DFT results

Task: estimate the r2SCAN+rVV10 result for La4IrAsS2 [P2/m].
Answer: electronic density of states at the Fermi level N(EF) 0.73 per eV per atom

Q: What does DFT (r2SCAN) give for NbFeOsAl [F-43m]?
A: The 4d orbital population per Nb atom (occupied states) is 4.1, the DOS-weighted average of E − E_VBM over occupied Nb 4d states is -3.37 eV, the 3d orbital population per Fe atom (occupied states) is 7.0, the DOS-weighted average of E − E_VBM over occupied Fe 3d states is -1.61 eV, the 5d orbital population per Os atom (occupied states) is 7.1 and the DOS-weighted average of E − E_VBM over occupied Os 5d states is -3.06 eV.

Task: estimate the RPA@r2SCAN result for V4AuAlC2 [P-6m2].
Answer: enthalpy of formation -0.47 eV atom⁻¹

Task: estimate the SOGGA result for BiSO (1 0 0) [I4/mmm] (5.9 Å thick film) (remark: doubtful: it includes the strain energy of another functional's geometry).
Answer: E_surf 0.76 J m-2